| formula | symmetry | system | theory | adsorption energy of whole CH4 in r2SCAN [eV] |
|---|---|---|---|---|
| Co5Sc4Ti | P4/mmm | (110)-oriented surface | r2SCAN meta-GGA | -0.18 |